PBEsol+DMFT run on TaCo2Ni [R-3m, no. 166] finished: Sommerfeld parameter γ = 12.880 mJ/(mol K²)
PBEsol+DMFT run on Ba2VO4 [I4/mmm, no. 139] finished: Sommerfeld parameter γ = 37.555 mJ/(mol K²)
PBEsol+DMFT run on NiGe2 [C2/m, no. 12] finished: Sommerfeld parameter γ = 2.493 mJ/(mol K²)
PBEsol+DMFT run on CrRhNi2 [I-4m2, no. 119] finished: Sommerfeld parameter γ = 26.656 mJ/(mol K²)
PBEsol+DMFT run on Mo2Co3Ag2 [R3m, no. 160] finished: Sommerfeld parameter γ = 57.127 mJ/(mol K²)
PBEsol+DMFT run on Rh2Ni3 [I4/mmm] finished: Sommerfeld parameter γ = 40.340 mJ/(mol K²)
PBEsol+DMFT run on Fe4IrGa5 [P4/mmm, no. 123], in the unit cell of Fe4IrAl5 finished: Sommerfeld parameter γ = 50.41 mJ/(mol K²)
PBEsol+DMFT run on B2 VRu [Pm-3m, no. 221], at 16 GPa finished: Sommerfeld parameter γ = 8.896 mJ/(mol K²)